Computed values

Formula & Symmetry & System & Functional & Remark & Result \\
\hline
YP$_2$ & P2$_1$/c & - & DFT-r2SCAN & - & elastic constant (C46) -3.9 GPa \\
ordered CrAs$_{0.75}$P$_{0.25}$ & Pmm2 & - & DFT-r2SCAN & - & mean Bader charge (Cr) 1.02 e; mean Bader charge (As) -0.97 e; mean Bader charge (P) -1.17 e \\
iridium tribromide & C2/m & - & r2SCAN+rVV10 & - & electron effective mass 1.40 electron masses \\
stannous phosphite & Cc & - & r2SCAN+rVV10 & - & hole mass (along b) 0.71 m_e; hole mass (normal to the ab plane) 1.4 m_e; hole mass (along a) 6.4 m_e \\
Al$_3$O$_3$N & R$\bar{3}$m & $\mathrm{F_{i}}$ & DFT-r2SCAN & - & change of the cell's net moment with one F atom added 1 μB \\
bismuth uranate & P2$_1$/c & (21$\bar{1}$) facet & DFT-r2SCAN & - & surface ionization energy 6.46 eV \\
Ta$_2$NbWCo$_2$ & Fmm2 & - & DFT-r2SCAN & metallic, and in good metals electrons carry most of the heat & bulk over shear modulus 2.63; longitudinal sound speed 5.18 km/s; transverse sound speed 2.61 km/s; mean sound speed 2.92 km/s; Debye temperature 353 K; minimum lattice thermal conductivity 0.95 W/(m K) \\
ordered Rb$_{0.5}$K$_{0.5}$C & Cc & - & DFT-HSE06 & - & density 2.208 g/cm³; mean distance to the nearest neighbour 2.131 Å; lattice constant a 9.984 Å; lattice constant b 15.61 Å; lattice constant c 7.108 Å; β of the conventional cell 126.2 ° \\